Calculations on Y2ZnGeO6 in C2, No. 5 with r²SCAN yield a unit-cell volume (160 atoms) of 1994 Å³. Calculations on Ba3Sb in Pnma, No. 62 with r²SCAN+rVV10 yield a unit-cell volume of 776.2 Å³ and a number of formula units Z of 4. With r²SCAN+U, we obtain for Tl2NiMnCl6 in P4/mmm, No. 123 a unit-cell volume (10 atoms) of 239.8 Å³ and a volume per atom of 23.98 Å³. With r²SCAN, we obtain for Sc4Cu2AuGa in R-3m, No. 166 a unit-cell volume (hexagonal axes, 24 atoms) of 433.2 Å³. Calculations on CaSr2Sb2 in P-3m1 with DFT-LDA yield a unit-cell volume (Z = 1) of 171.6 Å³ and a volume per atom of 34.32 Å³. With GGA-PBEsol, we obtain for Ta3Ru2In3 in P-62m, No. 189 a unit-cell volume (Z = 1) of 142.6 Å³. With TM, we obtain for Cs6AgAuSe2 in P-6m2 a unit-cell volume (Z = 1) of 533.2 Å³ and a volume per atom of 53.32 Å³. Calculations on Sc3CoSn3Ge2 in P-62m with HSE yield a unit-cell volume (9 atoms) of 175.7 Å³.